MgCdS2 [R3m] by HSE06+D3 -> magnetic moment 0.00 μB per formula unit
LuGaO [Cmcm] by DFT (r2SCAN) -> total magnetization 0.00 μB per formula unit
CaMg6Gd [P-6m2] by DFT-PBEsol (remark: another spin order may be lower) -> total spin moment 7.90 μB per formula unit
Y2FeO4 [I4/mmm] by BEEF-vdW (remark: another spin order may be lower) -> total magnetization per formula unit 2.66 Bohr magnetons
LaPtGe [P-6m2] by DFT (r2SCAN) -> net magnetic moment 0.00 μB/formula unit
Pd2MnGa [Fm-3m] by DFT (r2SCAN) (remark: another spin order may be lower) -> magnetic moment 4.37 μB per formula unit
Ba2NH (barium nitride hydride) [R-3m] by DFT (r2SCAN) -> magnetic moment 0.00 μB/formula unit
Ni2CrO5 [I41/amd] by r2SCAN+U+rVV10 -> net magnetic moment 0.00 μB per formula unit
A15 Mo3Si [Pm-3n] by DFT (r2SCAN) -> total magnetic moment per formula unit 0.00 μB
BiGeTe3 [R-3] by r2SCAN+rVV10 -> magnetic moment per formula unit 0.00 μB
Au3Si3P5 [Cm] by r2SCAN+rVV10 -> net moment per formula unit 0.00 μB
Nb3SiN [Cmcm] by DFT (r2SCAN) -> total spin moment per formula unit 0.00 μB